| formula | symmetry | method | remark | result |
|---|---|---|---|---|
| Y₁₀NiZn₃ intermetallic | P6₃/mmc, no. 194 | r²SCAN | - | states at the Fermi level 0.60 per eV per atom |
| Pm3̄m SmRh(100) on top of P4/nmm ThOSe(001) | - | r2SCAN+rVV10 with HSE06 band edges | this method failed a lab check: a barrier's change between two metals on one substrate; 4f levels left out | electron barrier -0.08 eV; hole barrier 1.39 eV |